DFT results

Ta3Co10Ni2Ge (space group Fmmm) by r²SCAN (remark: the magnetic order is undecided) -> total magnetic moment 6.9 μB/formula unit
FePd6In (space group P4/mmm) by r²SCAN -> total spin moment 4.60 μB per formula unit
Co2InAlO5 (space group P63/mmc) by PBE+U -> magnetic moment per formula unit 0.00 μB
CeMgGeH (space group P4/nmm) by r²SCAN -> net magnetic moment 1.0 μB per formula unit
TiCu7 (space group Fm-3m) by GGA-PBEsol -> total spin moment 0.66 μB/formula unit
Ir3Co (space group I4/mmm) by LDA -> net moment 1.10 μB/formula unit
La2CrNiO6 (space group R-3) by r²SCAN (remark: another spin order may be lower) -> magnetic moment per formula unit 4.0 μB
Na2TiO3 (space group I4122) by r²SCAN -> net magnetisation per formula unit 0.00 μ_B
Co3Sn2Pd2Ni (space group P-4m2) by v2-sregTM (remark: another spin order may be lower) -> magnetic moment per formula unit 4.76 μB
V6IrGa (space group Pm-3) by r²SCAN -> magnetic moment per formula unit 0.00 μB
LiFe2P2 (space group I4/mmm) by GGA-PBEsol -> magnetic moment 0.00 μB per formula unit
NaHg3 (space group P63/mmc) by r²SCAN -> magnetic moment 0.00 μB/formula unit
Pd3Cd (space group I4/mmm) by r²SCAN -> magnetic moment 0.00 μB per formula unit
chalcopyrite MnGeAs2 by vdW-DF-cx (remark: in its own antiferromagnetic order) -> net moment 0.00 μB/formula unit
BiIBr2 (space group C2/m) by r2SCAN+D3 -> net magnetic moment 0.00 μB per formula unit
Ta3I7 (space group C2/m) by r2SCAN+rVV10 -> magnetic moment per formula unit 0.00 μB
WRe3N (space group P63mc) by r²SCAN -> total spin moment 0.00 μB/formula unit
Ca2Co12P7 (space group P-6) by r²SCAN -> magnetic moment 7.54 μB per formula unit
orthorhombic CoP by r2SCANh -> net magnetisation per formula unit 0.31 μ_B
CdUO4 (space group R-3m) by r²SCAN -> magnetic moment 0.00 μB per formula unit
LiBa2AlSi2 (space group Imm2) by r²SCAN -> total magnetic moment 0.00 μB per formula unit
Cs6NpO6 (space group R-3) by r2SCAN+U -> magnetic moment 1.00 μB/formula unit
LiSrFe4P4 (space group P4/mmm) by GGA-PBEsol -> total spin moment 0.00 μB per formula unit
Ba4Bi2O (space group I4/mmm) by GGA-PBE -> magnetic moment 0.00 μB per formula unit